| crystal | space group | case | theory | remark | result | experimental value |
|---|---|---|---|---|---|---|
| RbNa5Be8O11 (rubidium sodium beryllium oxide) | P-1 | - | r2SCAN | - | electron density of states mass 0.57 m_e; effective density of conduction states at 300 K 1.1e+19 per cm³; distance to the next conduction band 1.56 eV; hole mass 13 m_e; hole density of states mass 16 m_e; effective density of valence states at 300 K 1.5e+21 per cm³ | - |
| Heusler MnCo2Sn | - | -1.5% uniaxial deformation along [110] | r²SCAN+rVV10 | - | density of states within about 0.2 eV of the Fermi level 0.398 states/eV per atom; mean Fermi velocity 5.113 10⁵ m/s; spin polarisation near the Fermi level 28.41 %; largest spin moment on one atom 3.423 μB; energy relative to the unstrained cell 2.293 meV/atom; uniaxial stress, positive in tension -3.796 GPa | unstrained MnCo2Sn (L2_1, Fm-3m): ordered moment = 3.6 μB (for Mn) |
| Pd-Pt-In compound Pd3Pt4In2 | C2/m | - | r2SCAN | metallic, and in good metals electrons carry most of the heat | bulk over shear modulus 3.64; longitudinal sound speed 4.19 km/s; transverse sound speed 1.88 km/s; mean sound speed 2.12 km/s; Debye temperature 250 K; minimum lattice thermal conductivity 0.70 W/(m K) | - |
| Sn5Se7 (tin selenide) | P-3m1 | - | rev-vdW-DF2 | - | density of states within about 0.4 eV of the Fermi level 0.466 states/eV per atom | - |
| TaNbC (tantalum niobium carbide) | P31m | - | optB86b-vdW | - | density of states within about 0.2 eV of the Fermi level 0.392 states/eV per atom | - |
| Hf-Hg-Ga compound HfHgGa2 | P4/mmm | - | MACE-MPA-0 (machine-learned potential) | without LO-TO splitting | highest zone-center phonon 166 cm⁻¹ | - |
| chalcopyrite CuGaS2 | I-42d | - | HSE06 | - | lowest optical phonon at the zone centre (negative if imaginary) 80.37 cm⁻¹ | - |
| Si0.48B0.18Zn0.18K0.16O1.49 glass | - | - | r²SCAN+rVV10 | a learned potential made the glass; the cells have voids | harmonic heat capacity (500 K) 0.870 J/(g K); harmonic heat capacity (600 K) 0.921 J/(g K) | - |
| C28H28N4O2S2 | P-1 | - | r²SCAN+rVV10 | - | electron mass (at 6° from the normal to the bc plane) 18 m_e; electron mass (at 26° from the normal to the ac plane) 39 m_e | - |
| Ba2Si5N8 | Pmn21 | - | r2SCAN | - | electronic permittivity 4.61; lowest optical vibration 81 cm⁻¹; highest vibration at Γ, with the longitudinal shift 1169 cm⁻¹; polar coupling factor 1/ε∞ − 1/ε0 0.1301 | - |
| Sn3Ta2S4 (tin tantalum sulfide) | R-3m | - | vdW-DF3-opt2 | - | magnetic moment 0.00 μB per atom | - |
| RbK2UBr6 (rubidium potassium uranium bromide) | R3 | - | HSE06 | - | sizes of the largest moments within atomic spheres (U) 2.79 μB | - |